Calculated properties

| formula | symmetry | method | remark | formation energy [eV/atom] |
|---|---|---|---|---|
| Sc2AsPO6 | R3m | HSE06 hybrid DFT | doubtful: it includes the strain energy of another functional's geometry | -2.57 |
| Ta3Te5 | C2/m | r2SCAN meta-GGA | - | -0.41 |